{"compound": "orthorhombic sodium tetrafluoroborate", "method": "GGA-PBE", "ΔHf [eV atom⁻¹]": -2.95, "expt.": "formation enthalpy = -1844.7 kJ/mol (298 K)"}
{"compound": "Mn2CoSn3", "space_group": "Cmmm", "system": "(001) surface, ending in half a plane of Sn over Mn2CoSn", "method": "r²SCAN", "local magnetic moment of the topmost Co atoms [μB]": 1.51}
{"compound": "Sr3Ag4In4", "space_group": "Immm", "method": "r²SCAN", "average net Bader charge per Sr atom [e]": 1.37, "average net Bader charge per Ag atom [e]": -0.83, "average net Bader charge per In atom [e]": -0.19}
{"compound": "Ag2BiO3", "space_group": "Pnn2", "method": "r²SCAN", "mass density [g cm⁻³]": 8.60, "energy relative to competing phases [meV/atom]": -3, "cohesive energy [eV atom⁻¹]": 3.40}